{"compound": "Mg6Ga2As2Se5", "space_group": "R-3m, #166", "method": "r²SCAN+rVV10", "ρ_calc [g cm⁻³]": 4.48, "signed distance to the hull of all other phases (positive above) [meV atom⁻¹]": 27, "cohesive energy E_c [eV per atom]": 3.56}
{"compound": "BaCe2ZnS5", "space_group": "I4/mcm, #140", "method": "r²SCAN", "closest Zn–S contact distance [Å]": 2.29, "closest Ce–S contact distance [Å]": 2.80, "closest Ba–S contact distance [Å]": 3.40}
{"compound": "Cs2KMn3Cl9", "space_group": "R3m, #160", "method": "r²SCAN+U+rVV10", "mean Bader basin volume V_Bader of Cs [Å³]": 35.5, "mean Bader basin volume V_Bader of K [Å³]": 24.3, "mean Bader basin volume V_Bader of Mn [Å³]": 10.9, "mean Bader basin volume V_Bader of Cl [Å³]": 30.3}
{"compound": "WAs", "space_group": "P6_3/mmc, #194", "method": "AM05", "V/N [Å^3/atom]": 15.7}
{"compound": "KNaGdTaO5", "space_group": "P4/nmm, #129", "method": "r²SCAN", "K_0 [GPa]": 87}
{"compound": "Ag6Mo10O33", "space_group": "P-1, #2", "system": "Cd_Ag center, site 2i at 0.49 0.45 0.76, in equilibrium with the phases into which the crystal would decompose", "method": "r²SCAN with HSE06 band edges", "remark": "further charges may be stable", "E_f(q = +1, E_F = E_VBM) [eV]": -1.21}
{"compound": "TlGd(SeO4)2", "space_group": "P-3m1, #164", "method": "r²SCAN", "m_e* [mₑ]": 1.20}
{"compound": "Ba2Zn3Sn5", "space_group": "Ibam, #72", "system": "119Sn nuclear gamma resonance (NGR) spectrum", "method": "r²SCAN", "average Mössbauer isomer shift (IS) referenced to CaSnO3 or SnO2 [mm/s]": 2.22}